Calculated properties

| Compound | Symmetry | Functional | Average distance from the Li site to its 5 nearest neighbors [Å] |
|---|---|---|---|
| LiZnSO<sub>4</sub>F | C2/c | HSE | 2.179 |